- Ba2In2O5 (I4122): DFT (r2SCAN) magnetization M 0.0 μB/atom
- Ca2NiTe4O10Cl2 (P-1): r2SCAN+U magnetization M 0.1 μB/atom
- francium lithium cerium iodide Fr2LiCeI6 (Fm-3m): r2SCAN+U magnetization M 0.1 μB/atom
- Cs4BaSr3As4O12 (P3): DFT (r2SCAN) magnetization M 0.0 μB/atom